Simulation summary

orthorhombic Ca₂Pd₅Zn₅ (Pmmm) by DFT-r2SCAN → perceptual lightness L* 83, a* 3, CIELAB yellow-blue coordinate b* 9, chroma in the CIE L*a*b* colour space 9
rhombohedral Cu₂ZnSi (R3m) by DFT-r2SCAN → bare plasma frequency ω_pl 6.64 eV, square root of the mean-square Fermi velocity 9.60 ×10⁵ m/s, ρλ 11.2 ×10⁻¹⁶ Ω m², minimum plasma energy ħω_p 5.88 eV, ħω_p (max) 6.99 eV, resistivity scaling figure of merit ρλ for the best axis 10.2 ×10⁻¹⁶ Ω m²
rhombohedral PbSnTe₂ (R3̄m), electrons by HSE06 with spin–orbit coupling → Seebeck coefficient at 900 K and a carrier concentration of 1e+18 cm⁻³ 19 μV/K, Seebeck coefficient at 900 K and a carrier concentration of 1e+19 cm⁻³ -77 μV/K, Seebeck coefficient at 900 K and a carrier concentration of 1e+20 cm⁻³ -157 μV/K
YAl3S6 (P4/ncc) by r2SCAN+U, at the ground state's structure → estimated energy of the trivalent cerium 5d state below the bottom of the conduction band 0.71 eV
monoclinic BiNF₃ (C2/c) by DFT-r2SCAN → bismuth 6s occupation number per atom 1.8, DOS-weighted average of E − E_VBM over occupied Bi 6s states -6.85 eV, bismuth 6p occupation number per atom 1.0, DOS-weighted average of E − E_VBM over occupied Bi 6p states -3.26 eV, nitrogen 2p occupation number per atom 3.0, DOS-weighted average of E − E_VBM over occupied N 2p states -3.66 eV
rhombohedral PbLaBiZrO₆ (R3) by DFT-PBEsol → V/N 15.7 Å³ per atom
R3̄m CdCN₂(112̄0) on top of I4₁/amd YVO₄(100) by r2SCAN+rVV10 → interface separation energy 0.63 J/m2, closest atomic contact across the interface 2.16 Å, interface dipole -0.92 eV
monoclinic MgIn₃Sn (P2₁/c) by DFT-r2SCAN → worst-axis resistivity scaling figure of merit ρ_0 × λ 19.8 ×10⁻¹⁶ Ω m²